First-principles data

r2SCAN predicts that Au2Ba6CuPt [No. 146] has a volume per atom of 42.6 A^3/atom. r²SCAN+rVV10 predicts that La2SbS [R-3m] has an electronic density of states at the Fermi level N(E_F) of 0.45 per eV per atom. r2SCAN gives C2NbV [No. 166] a plasma energy ħω_p of 4.71 eV, an rms band velocity at the Fermi level of 4.63 ×10⁵ m/s, a bulk resistivity × electron mean free path of 10.8 ×10⁻¹⁶ Ω m², a lowest Drude plasma frequency of 4.65 eV, an ω_p,max of 4.73 eV and a resistivity × MFP along the best axis of 10.7 ×10⁻¹⁶ Ω m². r2SCAN predicts that Fe6Ge6Lu [No. 191] has a volume-specific absorption cross-section σ_abs/V of a small sphere in H₂O (400–700 nm) of 12 μm²/μm³ and a volume-specific absorption cross-section σ_abs/V of a small sphere in H₂O (700–1350 nm) of 4.5 μm²/μm³. r2SCAN gives Hf4ScZr3 [No. 25] a formation enthalpy of 0.02 eV per atom. r2SCAN predicts that CaLa2RuSr [No. 123] has a mean atoms-in-molecules (AIM) basin volume for Sr of 37.4 Å3, a mean atoms-in-molecules (AIM) basin volume for Ca of 20.0 Å3, a mean atoms-in-molecules (AIM) basin volume for La of 40.1 Å3 and a mean atoms-in-molecules (AIM) basin volume for Ru of 45.4 Å3. r2SCAN gives AuBaMg3 [No. 11] a Ba 5p orbital occupancy per atom of 6.0, a normalized first moment of the occupied Ba 5p projected density of states about E_F of -13.98 eV, an Au 5d orbital occupancy per atom of 9.8 and a normalized first moment of the occupied Au 5d projected density of states about E_F of -4.91 eV. r²SCAN+rVV10 shifted to the HSE06 gap gives Ag3Cl8Cu [No. 12] a zero-frequency electronic refractive index of 2.76, an electronic dielectric constant of 7.64, a long-wavelength birefringence of 1.542, an optical anisotropy Δn (589 nm) of 1.543, a photon energy hν at the 1 per micron onset of direct absorption of 1.53 eV and a calculated absorption onset energy minus bandgap of 0.05 eV.